{"compound": "glassy As0.08Te0.27Se0.65", "method": "r²SCAN+rVV10", "remark": "a learned potential made the glass", "mass per unit volume [g/cm^3]": 4.776, "elastic modulus [GPa]": 14.861, "average number of nearest neighbors per atom": 2.132, "average bond length [Å]": 2.505, "formation energy [eV atom⁻¹]": 0.071}
{"compound": "L12 GaPt3", "method": "WC", "lowest zone-centre optic mode frequency (negative when imaginary) [cm^-1]": 88.07}
{"compound": "NbMnNi6", "space_group": "P4/mmm", "method": "r²SCAN", "4d-projected electron count per Nb site in the occupied bands": 4.4, "centre of gravity of the occupied Nb 4d states with respect to the Fermi energy [eV]": -3.57, "3d-projected electron count per Mn site in the occupied bands": 5.6, "centre of gravity of the occupied Mn 3d states with respect to the Fermi energy [eV]": -2.79, "3d-projected electron count per Ni site in the occupied bands": 8.8, "centre of gravity of the occupied Ni 3d states with respect to the Fermi energy [eV]": -2.14}
{"compound": "Fe2MnF6", "space_group": "P42/mnm, tetragonal", "system": "temp. 300 K", "method": "r²SCAN+U", "phononic part of the thermal conductivity for heat flow along the crystallographic a axis [W/m-K]": 6.2, "lattice thermal conductivity along [010] [W/m-K]": 6.2, "phonon thermal conductivity parallel to c [W/m-K]": 8.3}
{"compound": "YVO8Se2", "space_group": "Aem2, orthorhombic", "system": "n-type conduction", "method": "HSE06 + SOC", "S (900 K, doping 1e+18 cm⁻³) [uV/K]": -768, "S (900 K, doping 1e+19 cm⁻³) [uV/K]": -570, "S (900 K, doping 1e+20 cm⁻³) [uV/K]": -370, "S (900 K, doping 1e+21 cm⁻³) [uV/K]": -164}
{"compound": "AlNaAs2O7", "space_group": "P21/c, monoclinic", "method": "r²SCAN", "stiffness matrix element C46 [GPa]": 7.9}
{"compound": "La2PdAu3Ga4", "space_group": "P-4m2", "method": "r²SCAN", "C_abs/V of a small sphere in water (400–700 nm) [μm²/μm³]": 24, "C_abs/V of a small sphere in water (700–1350 nm) [μm²/μm³]": 5.2}
{"compound": "La3Se5", "space_group": "P63/mcm", "method": "r²SCAN+rVV10", "free-carrier plasma energy without interband screening [eV]": 3.00, "lowest principal unscreened plasma frequency [eV]": 0.17, "position of the lowest plasmon resonance [eV]": 1.65, "interband absorption edge [eV]": 1.87, "width of the transparency window above the plasmon [eV]": 0.22, "percentage of solar radiation absorbed by an opaque slab [%]": 65}
{"compound": "GaAlTe2", "space_group": "P4/mmm, tetragonal", "system": "3/3 superlattice", "method": "PBEsol", "V/N [Å3/atom]": 24}
{"compound": "scheelite-type barium molybdate", "system": "uniaxially strained by +2.4% along [100]", "method": "SOGGA11", "orientationally averaged electronic relative permittivity εr,∞": 3.277, "directionally averaged long-wavelength refractive index": 1.810}
{"compound": "RuCoMgGe", "space_group": "F-43m, cubic", "method": "r²SCAN", "4p-projected electron count per Ge site in the occupied bands": 3.1, "centre of gravity of the occupied Ge 4p states with respect to the Fermi energy [eV]": -4.29}
{"compound": "BaCa2LaNi", "space_group": "P4/mmm", "method": "r²SCAN", "energy above hull (E_hull) [meV/atom]": 51, "atomization energy per atom [eV atom⁻¹]": 3.01, "crystal density [g/cm^3]": 3.70}
{"compound": "GaAgP2S6", "space_group": "C2, monoclinic", "system": "n-type conduction", "method": "r²SCAN + SOC", "S (900 K, doping 1e+18 cm⁻³) [uV/K]": -581, "S (900 K, doping 1e+19 cm⁻³) [uV/K]": -387, "S (900 K, doping 1e+20 cm⁻³) [uV/K]": -213, "S (900 K, doping 1e+21 cm⁻³) [uV/K]": -101}
{"compound": "MgZrIrCo", "space_group": "P4/nmm", "method": "PBEsol+DMFT", "max. long-lived d moment (PM state) [Bohr magnetons]": 0.447, "largest instantaneous d-shell moment m_inst [Bohr magnetons]": 1.455, "QP mass enhancement": 1.828}
{"compound": "MnS2O4As2F12", "space_group": "Fdd2, orthorhombic", "method": "r²SCAN+U", "F_vib(50 K) [meV/atom]": 65, "F_vib(100 K) [meV/atom]": 60, "F_vib(200 K) [meV/atom]": 44, "F_vib(298 K) [meV/atom]": 20, "F_vib(600 K) [meV/atom]": -89, "F_vib(1000 K) [meV/atom]": -290}
{"compound": "BaPd9Ge2", "space_group": "I41/amd", "method": "r²SCAN", "ρλ product along the least favorable axis [×10⁻¹⁶ Ω m²]": 25.8}